Simulation summary

Q: What does DFT (r2SCAN) give for BaIn2GaGe (space group Imm2) (remark: metallic, and in good metals electrons carry most of the heat)?
A: The bulk-to-shear modulus ratio is 2.33, the P-wave velocity VP is 3.39 km/s, the transverse speed of sound is 1.77 km/s, the average elastic wave velocity vm is 1.98 km/s, the TD is 197 K and the κL,min is 0.43 W m⁻¹ K⁻¹.

Q: What does DFT (r2SCAN) give for Ca₃ZnN (space group Pm3̄m)?
A: The bulk-to-shear modulus ratio is 1.20, the P-wave velocity VP is 6.14 km/s, the transverse speed of sound is 3.85 km/s, the average elastic wave velocity vm is 4.24 km/s, the TD is 444 K and the κL,min is 0.95 W m⁻¹ K⁻¹.

Task: estimate the DFT (r2SCAN) result for Zn2TiO4 (space group Imma).
Answer: bulk-to-shear modulus ratio 2.71, P-wave velocity VP 7.03 km/s, transverse speed of sound 3.50 km/s, average elastic wave velocity vm 3.92 km/s, TD 529 K and κL,min 1.6 W m⁻¹ K⁻¹

Task: estimate the DFT (r2SCAN) result for Sc₂AgZn₃ (space group Pmm2) (remark: metallic, and in good metals electrons carry most of the heat).
Answer: bulk-to-shear modulus ratio 1.91, P-wave velocity VP 4.87 km/s, transverse speed of sound 2.71 km/s, average elastic wave velocity vm 3.01 km/s, TD 344 K and κL,min 0.84 W m⁻¹ K⁻¹

Q: What does DFT (r2SCAN) give for TiRh₅ (space group Cmmm) (remark: metallic, and in good metals electrons carry most of the heat)?
A: The bulk-to-shear modulus ratio is 1.87, the P-wave velocity VP is 6.29 km/s, the transverse speed of sound is 3.52 km/s, the average elastic wave velocity vm is 3.91 km/s, the TD is 485 K and the κL,min is 1.3 W m⁻¹ K⁻¹.

Q: What does r2SCAN+rVV10 give for C₈H₅NO₆ (space group C2/c)?
A: The bulk-to-shear modulus ratio is 2.04, the P-wave velocity VP is 4.13 km/s, the transverse speed of sound is 2.25 km/s, the average elastic wave velocity vm is 2.51 km/s, the TD is 342 K and the κL,min is 1.0 W m⁻¹ K⁻¹.

Task: estimate the r2SCAN+rVV10 result for ZrTeS₂ (space group P2₁/m).
Answer: bulk-to-shear modulus ratio 1.65, P-wave velocity VP 3.80 km/s, transverse speed of sound 2.20 km/s, average elastic wave velocity vm 2.45 km/s, TD 255 K and κL,min 0.56 W m⁻¹ K⁻¹

Task: estimate the r2SCAN+rVV10 result for CsLaZnTe₃ (space group Cmcm).
Answer: bulk-to-shear modulus ratio 1.87, P-wave velocity VP 2.57 km/s, transverse speed of sound 1.44 km/s, average elastic wave velocity vm 1.60 km/s, TD 142 K and κL,min 0.27 W m⁻¹ K⁻¹

Q: What does DFT (r2SCAN) give for Zr₃Ni₂In₃ (space group P6̄2m) (remark: metallic, and in good metals electrons carry most of the heat)?
A: The bulk-to-shear modulus ratio is 2.15, the P-wave velocity VP is 4.92 km/s, the transverse speed of sound is 2.64 km/s, the average elastic wave velocity vm is 2.94 km/s, the TD is 328 K and the κL,min is 0.79 W m⁻¹ K⁻¹.

Q: What does DFT (r2SCAN) give for CaAsP (space group Cc)?
A: The bulk-to-shear modulus ratio is 1.34, the P-wave velocity VP is 5.05 km/s, the transverse speed of sound is 3.09 km/s, the average elastic wave velocity vm is 3.41 km/s, the TD is 358 K and the κL,min is 0.78 W m⁻¹ K⁻¹.

Task: estimate the DFT (r2SCAN) result for CsC₃ON₃ (space group P2₁/c).
Answer: bulk-to-shear modulus ratio 1.94, P-wave velocity VP 2.67 km/s, transverse speed of sound 1.48 km/s, average elastic wave velocity vm 1.64 km/s, TD 187 K and κL,min 0.46 W m⁻¹ K⁻¹

Task: estimate the r2SCAN+U result for NaFe₃O₅ (space group Pnnm).
Answer: bulk-to-shear modulus ratio 2.09, P-wave velocity VP 6.87 km/s, transverse speed of sound 3.71 km/s, average elastic wave velocity vm 4.14 km/s, TD 558 K and κL,min 1.6 W m⁻¹ K⁻¹